Simulation summary

r2SCAN predicts that AuC2Nb4Sb (P-6m2, No. 187) has a shear modulus of 86.6 GPa, a Young's modulus of 225 GPa, a Poisson ratio of 0.30, a density of 9.59 g/cm³, a hydrostatic bulk modulus of 185 GPa and a universal anisotropy index of 0.30.
HSEsol gives K2O6TaZr (Fm-3m, No. 225) a density of states within about 0.2 eV of the Fermi level of 0.426 states/eV per atom, a shear modulus (Hill average) of 102.0 GPa, a Young's modulus (Hill average) of 257.7 GPa, an elastic constant C11 of 399.2 GPa, an elastic constant C12 of 72.60 GPa and an elastic constant C44 of 73.69 GPa.
r2SCAN gives Ag2PdSr4 (C2/m, No. 12) an interband ε2 (3 eV) of 3.6 and an interband ε2 (5 eV) of 2.5.
r2SCAN predicts that Ge3Sc2 (Immm, No. 71) has a volume of 18.9 Å³ per atom.
HSE06 gives Ce2NiN2 (I4/mmm) a sizes of the largest moments within atomic spheres (Ce) of 0.84 μB.
r2SCAN predicts that GaPt5Si (P4/mmm, No. 123) has a width of hyperbolic range of 0.00 eV and a mean interband ε2 from 800 to 2500 nm of 28.
r2SCAN+rVV10 predicts that Ba4NTe (C2/c, No. 15) has an energy above hull of 55 meV/atom, a cohesive energy of 3.68 eV/atom, a density of 4.18 g/cm³ and a formation energy with spin-orbit coupling of -0.978 eV/atom.
r2SCAN gives CoGe4Ni3 (Pm, No. 6) a volume of 13.2 Å³ per atom.
r2SCAN+rVV10 predicts that the Ga (010)–Nb2O5 (111) interface (remark: this method failed a lab check: a work of adhesion's change between two substrates) has a work of separation of 0.82 J/m², a work of adhesion (at most twice the metal's surface energy) of 0.82 J/m² and a contact angle of 112 degrees.
r2SCAN gives the (01-15) facet of AsSc3Se2 (R-3m, No. 166) a surface energy of 0.92 J/m².
r2SCAN predicts that Hf3Co2Rh (P4/mmm) has a colour CIELAB (L*) of 71, a colour CIELAB (a*) of 0.00, a colour CIELAB (b*) of -2 and a colour CIELAB (C*) of 2.
r2SCAN predicts that Cs2F6Nb (Cmcm, No. 63) has a magnetisation of 0.067 T.
r2SCAN+rVV10 with HSE06 band edges predicts that N_Te in AgAlCd2Te4 (I-42m, No. 121) (in the growth limit that most favours this defect) has a formation energy with Fermi level at valence band top (charge +1) of 5.20 eV, a formation energy with Fermi level at valence band top (charge 0) of 4.49 eV and a formation energy with Fermi level at valence band top (charge -1) of 4.55 eV.
r2SCAN shifted to the HSE06 gap predicts that CeO12Rb2Te3 (R-3m, No. 166) has a refractive index at long wavelengths of 1.83, an electronic permittivity of 3.35, a refractive index at 589 nm of 1.88, a birefringence at long wavelengths of 0.049, a birefringence at 589 nm of 0.057 and a Abbe number of 25.
r2SCAN+rVV10 with HSE06 band edges predicts that AlSb (110) grown on CuInTe2 (110) (remark: this method missed its lab check) has a conduction offset (film less substrate) of 0.67 eV.
r2SCAN+rVV10 gives Na (110) on top of Be (0001) a work of separation of 1.47 J/m², a shortest distance across of 2.61 Å and a contact potential of -2.46 eV.